When AgPdAuSn4 [P2/m] is calculated with PET-MAD-S 1.6 (machine-learned potential), the volume is 23 Å³ per atom.